1. SnInPt10 in C2/m: PET-MAD-S 1.6 (machine-learned potential) cell volume (24 atoms) 383.7 Å³
2. TiMo2Pt in P42/mmc: PBEsol cell volume 122.2 Å³, number of formula units Z 2
3. Cu2Pt7Ba3 in R-3m: r²SCAN cell volume (hexagonal axes) 708.8 Å³, number of atoms in the cell 36, volume per atom 19.69 Å³
4. CrB-type GaSc: r²SCAN cell volume (Z = 4) 159.3 Å³